Simulation summary

Ba3ScRhO6 (space group R-3c), at 300 K / DFT (r2SCAN) / κ_lat: 6.1 W/(m K) / phonon thermal conductivity of the isotopically pure crystal: 6.1 W/(m K) / phonon thermal conductivity for a grain size of 100 nm: 4.3 W/(m K) / lattice thermal diffusivity αL: 2.7 mm²/s / CV per unit volume: 2.25 MJ/(m³ K) / heat-capacity-weighted anharmonic phonon linewidth as a percentage of frequency: 1.5